{"formula": "Pd₂Ta", "sg": "Cmcm, #63", "xc": "PBEsol+DMFT", "electronic heat capacity coefficient γ [mJ/(mol K²)]": 3.834}